DFT results

Compound, Space group, Theory, Formation energy from the elements [eV/atom]
Mn2Co3Pt7, P-3m1, r²SCAN, -0.26